Cs2KUS4 (space group P2/m); r2SCAN+rVV10; cell volume 253.0 Å³; number of atoms in the cell 8; volume per atom 31.63 Å³
orthorhombic Ag$_5$PS$_4$Cl$_2$ (space group Amm2, #38); MACE-MPA-0 (machine-learned potential); cell volume (Z = 2) 542.4 Å³